{"formula": "Cd₃S₂Te(010) surface", "sg": "Fdd2, #43", "case": "film thickness 19.2 Å", "xc": "HSE06", "surface IP [eV]": 6.19}
{"formula": "ZnAl2Te4", "sg": "I-4", "case": "temperature: 300", "xc": "HSE06", "lattice thermal conductivity along the most conductive direction at 300 K from the Boltzmann transport equation with HSE06 [W/m·K]": 6.34, "average lattice thermal conductivity without isotope scattering at 300 K from the Boltzmann transport equation using HSE06 [W/m·K]": 5.98, "4-phonon scattering normalised by total scattering for heat-transporting modes at 300 K (phonon Boltzmann equation, HSE06 hybrid DFT) [%]": 8.6, "Λ50 at 300 K (phonon BTE, HSE06) [nm]": 102.0, "aa component of the lattice thermal conductivity tensor at 300 K (phonon Boltzmann equation, DFT-HSE06) [W/m·K]": 5.57, "BTE-calculated LTC along the b axis at 300 K using HSE06 [W/m·K]": 5.57}
{"formula": "wurtzite OZn", "sg": "P6₃mc, #186", "case": "(10-10)-plane biaxial strain: -3%, cell clamped out of plane", "xc": "HSE06", "calculated VBM–CBM gap [eV]": 2.62, "lab value": "unstrained OZn (P63mc): band gap = 3.2 eV (bulk)"}
{"formula": "double perovskite Ba₂O₆SbSc", "case": "Ba_Sc center", "xc": "r2SCAN with HSE06 band edges", "remark": "further charges may be stable", "acceptor ionization energy (0/1−) [eV]": 0.91, "(0/1−) defect level below the bottom of the conduction band [eV]": 4.44}
{"formula": "C₂Hf₃N(011) surface", "sg": "Immm, #71", "case": "terminated by N over Hf", "xc": "r²SCAN", "vacuum work function [eV]": 4.69}
{"formula": "Hf₄Sn₃V", "sg": "I4/mcm, #140", "xc": "r²SCAN", "EFG Vzz (Hf) [×10²¹ V/m²]": -4.92, "EFG asymmetry parameter η at the Hf site": 0.03, "size of the Hf NMR quadrupolar coupling CQ [MHz]": 401, "Hf NQR frequency ν_NQR (highest line) [MHz]": 85.9, "EFG Vzz (V) [×10²¹ V/m²]": -3.55, "EFG asymmetry parameter η at the V site": 0.00}
{"formula": "Pd₅Sc", "sg": "P-62m, #189", "xc": "r²SCAN", "closest Pd–Pd contact distance [Å]": 2.77, "Sc–Pd nearest-neighbor distance [Å]": 2.81}
{"formula": "HfRu₆Sc₅", "sg": "Immm, #71", "xc": "r²SCAN", "Sc 3d partial density of states at the Fermi level per eV per Sc atom": 0.42, "Hf 5d partial density of states at the Fermi level per eV per Hf atom": 0.46, "Ru 4d partial density of states at the Fermi level per eV per Ru atom": 0.56}
{"formula": "AsCl₂PPb₄", "sg": "P2/m, #10", "xc": "r2SCAN+rVV10", "enthalpy of formation [eV per atom]": -0.59}
{"formula": "La3CuSiS7", "sg": "P63", "case": "electrons", "xc": "HSE06 + SOC", "thermoelectric power at 600 K and a carrier density of 1e+18 cm⁻³ [μV/K]": -603, "thermoelectric power at 600 K and a carrier density of 1e+19 cm⁻³ [μV/K]": -405, "thermoelectric power at 600 K and a carrier density of 1e+20 cm⁻³ [μV/K]": -209, "thermoelectric power at 600 K and a carrier density of 1e+21 cm⁻³ [μV/K]": -37}
{"formula": "SrCaPd2CuGe3", "sg": "P1", "case": "-1% uniaxial strain along [001]", "xc": "PBEsol+DMFT", "largest local d moment surviving at long times in the paramagnet [Bohr magnetons]": 0.019, "largest instantaneous d-shell magnetic moment [Bohr magnetons]": 0.697, "quasiparticle mass renormalization": 1.008}
{"formula": "TaNiP", "sg": "P21/m", "xc": "r²SCAN", "electron occupation of the 5d subshell per tantalum atom": 4.3, "centre of gravity of the occupied Ta 5d states with respect to the Fermi energy [eV]": -3.64, "electron occupation of the 3d subshell per nickel atom": 8.8, "centre of gravity of the occupied Ni 3d states with respect to the Fermi energy [eV]": -2.91, "electron occupation of the 3p subshell per phosphorus atom": 3.7, "centre of gravity of the occupied P 3p states with respect to the Fermi energy [eV]": -6.12}
{"formula": "FO₄Sb₃", "sg": "P2₁/c, #14", "xc": "r²SCAN", "Pugh's ductility index (B/G)": 1.40, "longitudinal sound velocity [km/s]": 2.97, "transverse wave speed cT [km/s]": 1.79, "average sound velocity [km/s]": 1.98, "θD [K]": 228, "κL,min [W/m·K]": 0.54}
{"formula": "F₄Mo", "sg": "P2₁/c, #14", "xc": "r2SCAN+U+rVV10", "remark": "the magnetic order is undecided", "magnetic moment per atom [Bohr magnetons per atom]": 0.40}
{"formula": "CuLaRhY", "sg": "Amm2, #38", "xc": "r²SCAN", "unscreened plasma frequency [eV]": 3.75, "root-mean-square Fermi velocity [×10⁵ m/s]": 3.92, "resistivity–mean free path product (ρλ) [×10⁻¹⁶ Ω m²]": 14.7, "ωp,min [eV]": 2.96, "plasma frequency along the direction where it is highest [eV]": 4.16, "resistivity–mean free path product along the best axis [×10⁻¹⁶ Ω m²]": 12.3}
{"formula": "Ba₄CdO₁₂Ru₃", "sg": "C2/m, #12", "xc": "r²SCAN", "ΔE_hull [meV/atom]": 10, "cohesive energy [eV per atom]": 5.17, "density ρ [g/cc]": 6.59}
{"formula": "GaAs(100) with a Eu overlayer", "xc": "r²SCAN", "interfacial energy [J/m2]": -2.81}
{"formula": "Cd₃SSe₂", "sg": "Cc, #9", "case": "Li_Cd center, lattice site 4a (0 0.08 0), growth environment most favourable for its incorporation", "xc": "r2SCAN+rVV10 with HSE06 band edges", "formation energy (EF = Eg/2) [eV]": 0.46}
{"formula": "AlMgNi₂", "sg": "P4/mmm, #123", "case": "uniaxially strained by +2.25% along [110], zero transverse strain", "xc": "PBEsol", "minimum optical phonon frequency ω_min at the Γ point (imaginary modes negative) [1/cm]": 160.1}
{"formula": "InIrMg", "sg": "P4₂/mnm, #136", "xc": "r²SCAN", "cell volume per atom [Å³ per atom]": 20.6}
{"formula": "HgMg₂PbTe₄", "sg": "P2/m, #10", "xc": "r²SCAN", "density ρ [g/cc]": 6.820, "average nearest-neighbor distance [Å]": 2.972, "lattice constant a [Å]": 7.522, "lattice constant b [Å]": 4.341, "c-axis length [Å]": 7.684, "β angle of the conventional unit cell [°]": 110.2}
{"formula": "Ag₂Lu", "sg": "I4/mmm, #139", "xc": "r²SCAN", "lattice constant a [Å]": 3.631, "c-axis length [Å]": 9.147, "lab value": "a = 3.628, c = 9.113 Å (MoSi2 type)"}
{"formula": "HgUBr6", "sg": "P-1", "xc": "r2SCAN+U", "Hg–Br nearest-neighbor distance [Å]": 2.58, "U–Br nearest-neighbor distance [Å]": 2.74}
{"formula": "CuF₆PbRb₂", "sg": "I4/m, #87", "xc": "r2SCAN+U", "magnetic moment per atom [Bohr magnetons per atom]": 0.00}